We ran r²SCAN on MgZnS$_2$ (magnesium zinc sulfide) (#115) and found that its lattice thermal conductivity along a at 300 K by the Boltzmann equation in r2SCAN is 18.92 W/(m K), its lattice thermal conductivity along b at 300 K by the Boltzmann equation in r2SCAN is 18.92 W/(m K), its lattice thermal conductivity along c at 300 K by the Boltzmann equation in r2SCAN is 15.00 W/(m K), its free path beyond which half of the heat is carried at 300 K by the Boltzmann equation in r2SCAN is 96.1 nm, its mean lattice thermal conductivity with one isotope of each element at 300 K by the Boltzmann equation in r2SCAN is 18.55 W/(m K) and its share of the heat-carrying phonons' scattering that is by four-phonon collisions at 300 K by the Boltzmann equation in r2SCAN is 9.7 %.